First-principles data

stannite copper cadmium germanium selenide, electrons | HSE06 with spin–orbit coupling | Seebeck coefficient at 900 K (doping 1e+18 per cm³): -356 μV/K | Seebeck coefficient at 900 K (doping 1e+19 per cm³): -186 μV/K | Seebeck coefficient at 900 K (doping 1e+20 per cm³): -102 μV/K
YbAgBi [P6$_3$mc, hexagonal], electrons | r²SCAN with spin–orbit coupling (remark: The undoped crystal's own electrons and holes change the coefficient by 10 μV/K or more up to 10²¹ per cm³ at 300 K, up to 10²¹ at 600 K and up to 10²¹ at 900 K, and the second set's often at heavier doping and lower temperature too. Those values hang on the overlap, and on giving electrons and holes the same relaxation time. r2SCAN can close a real gap) | Seebeck coefficient at 900 K (doping 1e+18 per cm³): -83 μV/K | Seebeck coefficient at 900 K (doping 1e+19 per cm³): -83 μV/K | Seebeck coefficient at 900 K (doping 1e+20 per cm³): -82 μV/K | Seebeck coefficient at 900 K (doping 1e+21 per cm³): -75 μV/K
distrontium cerate (Sr$_2$CeO$_4$) [Pbam, orthorhombic], electrons | r²SCAN with spin–orbit coupling (remark: The electrons are so heavy that they may hop rather than move in bands, which the calculation assumes) | Seebeck coefficient at 900 K (doping 1e+18 per cm³): -884 μV/K | Seebeck coefficient at 900 K (doping 1e+19 per cm³): -686 μV/K | Seebeck coefficient at 900 K (doping 1e+20 per cm³): -488 μV/K | Seebeck coefficient at 900 K (doping 1e+21 per cm³): -288 μV/K
K(HF)(H2PO4) [P21/c], holes | HSE06 with spin–orbit coupling (remark: The holes are so heavy that they may hop rather than move in bands, which the calculation assumes) | Seebeck coefficient at 900 K (doping 1e+18 per cm³): 891 μV/K | Seebeck coefficient at 900 K (doping 1e+19 per cm³): 692 μV/K | Seebeck coefficient at 900 K (doping 1e+20 per cm³): 494 μV/K | Seebeck coefficient at 900 K (doping 1e+21 per cm³): 295 μV/K
BaTi2O5 [Pnma], holes | r²SCAN with spin–orbit coupling (remark: The holes are so heavy that they may hop rather than move in bands, which the calculation assumes) | Seebeck coefficient at 900 K (doping 1e+18 per cm³): 840 μV/K | Seebeck coefficient at 900 K (doping 1e+19 per cm³): 642 μV/K | Seebeck coefficient at 900 K (doping 1e+20 per cm³): 443 μV/K | Seebeck coefficient at 900 K (doping 1e+21 per cm³): 244 μV/K
Bi$_2$Ge$_3$Te$_6$ [R$\bar{3}$m, rhombohedral], holes | r²SCAN with spin–orbit coupling (remark: The undoped crystal's own electrons and holes change the coefficient by 10 μV/K or more up to 10¹⁸ per cm³ at 300 K, up to 10²⁰ at 600 K and up to 10²⁰ at 900 K, and the second set's often at heavier doping and lower temperature too. Those values hang on the gap, and on giving electrons and holes the same relaxation time. r2SCAN usually makes a gap too narrow. HSE06 gives these bands a gap of 0.19 eV) | Seebeck coefficient at 900 K (doping 1e+20 per cm³): 202 μV/K
BaCaMgSbP [Cmc2$_1$, orthorhombic], holes | r²SCAN with spin–orbit coupling (remark: The undoped crystal's own electrons and holes change the coefficient by 10 μV/K or more up to 10¹⁸ per cm³ at 900 K, and the second set's often at heavier doping and lower temperature too. Those values hang on the gap, and on giving electrons and holes the same relaxation time. r2SCAN usually makes a gap too narrow. HSE06 gives these bands a gap of 1.19 eV) | Seebeck coefficient at 900 K (doping 1e+18 per cm³): 559 μV/K | Seebeck coefficient at 900 K (doping 1e+19 per cm³): 452 μV/K | Seebeck coefficient at 900 K (doping 1e+20 per cm³): 260 μV/K | Seebeck coefficient at 900 K (doping 1e+21 per cm³): 106 μV/K
Ba$_4$In$_6$O$_{13}$ [Iba2, orthorhombic], holes | r²SCAN with spin–orbit coupling (remark: The undoped crystal's own electrons and holes change the coefficient by 10 μV/K or more up to 10¹⁸ per cm³ at 900 K, and the second set's often at heavier doping and lower temperature too. Those values hang on the gap, and on giving electrons and holes the same relaxation time. r2SCAN usually makes a gap too narrow. HSE06 gives these bands a gap of 1.65 eV) | Seebeck coefficient at 900 K (doping 1e+18 per cm³): 498 μV/K | Seebeck coefficient at 900 K (doping 1e+19 per cm³): 397 μV/K | Seebeck coefficient at 900 K (doping 1e+20 per cm³): 201 μV/K | Seebeck coefficient at 900 K (doping 1e+21 per cm³): 41 μV/K
chalcopyrite cadmium tin phosphide, electrons | r²SCAN with spin–orbit coupling | Seebeck coefficient at 900 K (doping 1e+18 per cm³): -331 μV/K | Seebeck coefficient at 900 K (doping 1e+19 per cm³): -164 μV/K | Seebeck coefficient at 900 K (doping 1e+20 per cm³): -106 μV/K
Cs$_2$CdFe(CN)$_6$ [Fm$\bar{3}$m, cubic], holes | r²SCAN with spin–orbit coupling (remark: The holes are so heavy that they may hop rather than move in bands, which the calculation assumes) | Seebeck coefficient at 900 K (doping 1e+18 per cm³): 818 μV/K | Seebeck coefficient at 900 K (doping 1e+19 per cm³): 620 μV/K | Seebeck coefficient at 900 K (doping 1e+20 per cm³): 421 μV/K | Seebeck coefficient at 900 K (doping 1e+21 per cm³): 220 μV/K
Tl$_3$BiCl$_6$ [P4$_2$/m, tetragonal], electrons | r²SCAN with spin–orbit coupling | Seebeck coefficient at 900 K (doping 1e+18 per cm³): -634 μV/K | Seebeck coefficient at 900 K (doping 1e+19 per cm³): -436 μV/K | Seebeck coefficient at 900 K (doping 1e+20 per cm³): -243 μV/K | Seebeck coefficient at 900 K (doping 1e+21 per cm³): -71 μV/K
HfTi$_2$Pd$_4$As$_4$ [Pm, monoclinic], electrons | r²SCAN with spin–orbit coupling (remark: The undoped crystal's own electrons and holes change the coefficient by 10 μV/K or more up to 10²¹ per cm³ at 300 K, up to 10²¹ at 600 K and up to 10²¹ at 900 K, and the second set's often at heavier doping and lower temperature too. Those values, of which some even have their sign reversed, hang on the overlap, and on giving electrons and holes the same relaxation time. r2SCAN can close a real gap. HSE06 gives these bands no gap) | Seebeck coefficient at 900 K (doping 1e+18 per cm³): 27 μV/K | Seebeck coefficient at 900 K (doping 1e+19 per cm³): 27 μV/K | Seebeck coefficient at 900 K (doping 1e+20 per cm³): 22 μV/K | Seebeck coefficient at 900 K (doping 1e+21 per cm³): -13 μV/K
K2TiSi6O15 [P-1], holes | r²SCAN with spin–orbit coupling (remark: The holes are so heavy that they may hop rather than move in bands, which the calculation assumes) | Seebeck coefficient at 900 K (doping 1e+18 per cm³): 776 μV/K | Seebeck coefficient at 900 K (doping 1e+19 per cm³): 577 μV/K | Seebeck coefficient at 900 K (doping 1e+20 per cm³): 378 μV/K | Seebeck coefficient at 900 K (doping 1e+21 per cm³): 176 μV/K
Mg$_2$CdSe$_3$ [Cc, monoclinic], holes | r²SCAN with spin–orbit coupling | Seebeck coefficient at 900 K (doping 1e+18 per cm³): 734 μV/K | Seebeck coefficient at 900 K (doping 1e+19 per cm³): 536 μV/K | Seebeck coefficient at 900 K (doping 1e+20 per cm³): 339 μV/K | Seebeck coefficient at 900 K (doping 1e+21 per cm³): 156 μV/K